Calculated properties

beta-gallium sesquioxide (C2/m, #12), F–N defect pair (FO–NO) by r²SCAN (remark: F_O–N_O(+4) may not be converged) -> metastable E(4+/3+) - E_VBM 0.08 eV
orthorhombic BaSbO4B (Pnma, #62), N at the O position (NO), crystallographic site 8d, x/a = 0.21, y/b = 0.51, z/c = 0.39 by r²SCAN with HSE06 band edges -> unpaired electron number in the q = +1 state 0.00, unpaired electron number in the q = 0 state 1, unpaired electron number in the q = -1 state 0.00
MgO (Fm-3m), Li on Mg's site next to Na on Mg's site by HSE06 -> E_bind (positive = bound) for p-type limit, EF = Ev 0.49 eV, E_bind (positive = bound) for EF = Ev + Eg/2 -0.46 eV, E_bind (positive = bound) for n-type limit, EF = Ec -0.46 eV, E_bind (positive = bound) for neutral pair from neutral constituents 0.51 eV
CaZrFe4Si4 (P4/mmm) by r²SCAN -> free-carrier plasma energy without interband screening 3.18 eV, minimum principal-axis bare plasma energy ħω_p,min 2.93 eV, lowest plasmon energy 17.72 eV, plasmonic FOM (−Re ε/Im ε) at 633 nm 0.01, solar absorptivity of the opaque material 46 %, T_lum (film thickness 10 nm) 31 %
ZrTi5Co6 (Cmmm) by r²SCAN + SOC -> Zr orbital moment for magnetization along the b axis -0.003 Bohr magnetons
monoclinic HfLi2S3 (C2/m, #12) by r²SCAN -> K/μ 1.46, longitudinal sound velocity 4.69 km/s, transverse elastic wave velocity vt 2.81 km/s, Debye sound velocity vD 3.11 km/s, Debye temperature TD 355 K, κL,min 0.84 W/m-K
rhombohedral CaBaPBr (R3m, #160) by HSE06 -> calculated minimum direct energy gap 2.22 eV, calculated band-gap energy (incl. SOC) 2.05 eV
monoclinic VInMnF6 (C2, #5) by r²SCAN+U (remark: without LO-TO splitting) -> ω_max(Γ) 505 cm^-1
tetragonal AlMoIr2 (P4/mmm, #123) by r²SCAN -> average Bader charge of Ir -1.61 e, average Bader charge of Mo 0.95 e, average Bader charge of Al 2.26 e
tetragonal Ti2Na2Sb2O (I4/mmm, #139) by vdW-DF2 -> site-resolved spin magnetic moment of Ti 0.46 Bohr magnetons
Sr2HfZn (I4/mmm) by r²SCAN -> largest atomic magnetic moment 1.19 Bohr magnetons, magnetisation μ0M 0.00 T, absolute spin polarisation at the Fermi level 0.00 %
monoclinic Al2Ag2SeS3 (C2, #5), Cu at the Al position (CuAl) by r²SCAN, against HSE06's band edges -> acceptor CTL w.r.t. VBM 1.11 eV, distance of the deepest charge transition level from the closer band edge 1.11 eV